First-principles data

formula, symmetry, case, method, energy of the lowest unoccupied d state above the CBM (G0W0 from r2SCAN) [eV]
CoAs2O6, P-31m, start: r²SCAN, spin-polarised G0W0@r²SCAN, 0.00